- Na5Li3Ti5O14 (P1): r²SCAN formation energy -2.80 eV/atom
- Ag₂GaInSe₄ (I-4, no. 82), electron transport: HSE06 with spin–orbit coupling highest power factor over relaxation time (300 K) 1.3 ×10¹⁰ W/(m K² s), highest power factor over relaxation time (600 K) 3.6 ×10¹⁰ W/(m K² s), highest power factor over relaxation time (900 K) 6.4 ×10¹⁰ W/(m K² s)
- Au4GaGe (P4/mmm): r²SCAN wavelength (dip in reflectance) 460 nm, reflectance (dip in reflectance) 54 %
- Ho₂O₄Sr (Pnma, no. 62): r²SCAN bulk over shear modulus 1.77, longitudinal sound speed 5.30 km/s, transverse sound speed 3.01 km/s, mean sound speed 3.35 km/s, Debye temperature 410 K, minimum lattice thermal conductivity 1.1 W/(m K)
- BiI₃Pb₆Sb₂ (C2/m, no. 12): r2SCAN+rVV10 volume 36.0 Å³/atom
- (112)-oriented AsCu₃Te₄ surface (I-42m, no. 121): r2SCAN+rVV10 surface energy 0.45 J/m2
- GaGe₂NdO₇ (P2₁/c, no. 14): r²SCAN hole mass (along a) 1.9 m_e, hole mass (along b) 5.9 m_e, hole mass (normal to the ab plane) 39 m_e
- Cl₇In₃O (P3m1, no. 156): r2SCAN+rVV10 volume 23.8 Å³/atom
- ordered Ba₀.₅Sr₀.₅Bi₅ (C2/m, no. 12), +4.5% [010]/[100] shear strain: PET-OMat-S (machine-learned potential) (remark: doubtful: it relaxed to a cell whose proportions differ from the given one's by over 8%) lowest optical phonon at the zone centre (negative if imaginary) 17.16 cm⁻¹
- MgS₄TiY (Imma, no. 74): r²SCAN field gradient Vzz (Ti) -6.07 ×10²¹ V/m², field gradient's asymmetry (Ti) 0.61, quadrupole coupling size (Ti) 36.2 MHz, highest NQR line (Ti) 7.46 MHz
- rhombohedral NaNO₃(0001)/rhombohedral ZnGeO₃(0001): r2SCAN+rVV10 work of separation 0.406 J/m², shortest distance across 2.11 Å, interface dipole -0.357 eV
- Ga₄Mn (Im-3m, no. 229): r2SCAN+rVV10 formation energy -0.14 eV/atom
- C2H7Cl2MnNO2 (C2/c): HSE06 sizes of the largest moments within atomic spheres (Mn) 4.22 μB
- CsRbHfO3 (C2/c), temperature: 300: Boltzmann equation in PET-MAD, on a structure that the potential relaxed and DFT didn't mean lattice thermal conductivity at 300 K by the Boltzmann equation in a learned potential 1.16 W/(m K), lattice thermal conductivity in its best direction at 300 K by the Boltzmann equation in a learned potential 1.84 W/(m K), lattice thermal conductivity in its worst direction at 300 K by the Boltzmann equation in a learned potential 0.77 W/(m K), ratio of the best direction's lattice thermal conductivity to the worst's at 300 K by the Boltzmann equation in a learned potential 2.39, mean lattice thermal conductivity with one isotope of each element at 300 K by the Boltzmann equation in a learned potential 1.17 W/(m K), mean width of the phonons, as a share of their frequency, at 300 K by the Boltzmann equation in a learned potential 3.80 %
- CsAlF₄·2H₂O (C2/c, no. 15): r²SCAN quadrupole coupling size (Al) 4.31 MHz, highest NQR line (Al) 1.27 MHz, field gradient Vzz (O) -13.7 ×10²¹ V/m², field gradient's asymmetry (O) 0.60, quadrupole coupling size (O) 8.49 MHz, highest NQR line (O) 2.40 MHz
- Y4GaS2 (Cmcm): r²SCAN states at the Fermi level 0.59 per eV per atom
- NbO₄Tl₃ (Imm2, no. 44), under 6 GPa: r²SCAN computed band gap 2.25 eV
- 12R-Ba₄CeMn₃O₁₂, T = 300 K: r2SCAN+U frequency below which heat is carried (50%) 65 cm-1, frequency below which heat is carried (90%) 273 cm-1
- AgO₂Sr (P4/mmm, no. 123): r²SCAN states at the Fermi level per eV per atom of its element (Ag 4d) 0.23, states at the Fermi level per eV per atom of its element (Sr 4d) 0.008, states at the Fermi level per eV per atom of its element (O 2p) 0.14
- FeS₄Ta₂ (P-3m1, no. 164): r²SCAN mean spins with what they induce (Fe) 3.37 μB
- H₉K₂Re (P-62m, no. 189): r²SCAN electron Frohlich coupling 10.9, mean longitudinal polar phonon 25 meV
- Al₁₄Ca₁₂O₃₃ (I-4, no. 82): r2SCAN shifted to the HSE06 gap refractive index at long wavelengths 1.62, electronic permittivity 2.62, refractive index at 589 nm 1.64, birefringence at long wavelengths 0.010, birefringence at 589 nm 0.010, Abbe number 43; vs lab value: Al14Ca12O33 (I-43d): refractive index = 1.611 (at 589 nm)
- AgBr₆Ra₂ (P2₁/c, no. 14): r2SCAN+rVV10 sizes of spin moments (with spin-orbit coupling, Ag) 0.30 μB, net spin moment (with spin-orbit coupling) 0.99 μB per formula unit
- C10H2Cl2O2S2 (P21/c), at 2 GPa: N12-SX computed smallest direct gap 1.244 eV